formula; space group; case; method; θ_D from elastic constants [K]
MgGeN2; R3m; +1.2% biaxial strain in the (0001) plane; PBEsol; 577.5